Computed values

Calculations on Sn4SbTe3 (I4/mmm) with r²SCAN+rVV10 yield a states at the Fermi level per eV per atom of its element (Sn 5s) of 0.16, a states at the Fermi level per eV per atom of its element (Sn 5p) of 0.19, a states at the Fermi level per eV per atom of its element (Sb 5s) of 0.043, a states at the Fermi level per eV per atom of its element (Sb 5p) of 0.86, a states at the Fermi level per eV per atom of its element (Te 5s) of 0.018 and a states at the Fermi level per eV per atom of its element (Te 5p) of 0.28.
Calculations on Pd2CuAu (P4/mmm) with r2SCAN meta-GGA yield a nearest neighbours (Cu–Au) of 2.74 Å and a nearest neighbours (Pd–Pd) of 2.74 Å.